Calculated properties

Ag₂MgPdF₆ (C2/m, #12); r2SCAN meta-GGA (remark: has imaginary modes); most imaginary phonon frequency: -33 1/cm; phonon cutoff frequency: 595 1/cm; maximum longitudinal phonon frequency at the Gamma point: 595 1/cm
K₃SiF₇ (P4/mbm, #127); r2SCAN meta-GGA (remark: has imaginary modes); most imaginary phonon frequency: -43 1/cm; phonon cutoff frequency: 805 1/cm; maximum longitudinal phonon frequency at the Gamma point: 800 1/cm